Simulation summary

Crystal	Space group	Functional	Interband ε2 averaged over 800–2500 nm
La2YGaO	P4/mmm	DFT-r2SCAN	28